Simulation summary

| compound | method | E_grafting [eV per site] |
|---|---|---|
| CN/CF3-functionalized Si(111) surface (coverages of ⅔ and ⅓, respectively) | GGA-PBEsol | 0.341 |
| hydrogen on the Si(111) surface strained by +1% | GGA-PBEsol | 0.000 |
| CH3/SiH3-functionalized Si(111) surface (coverages of ⅔ and ⅓, respectively) at a strain of +2.5% | GGA-PBEsol | 0.246 |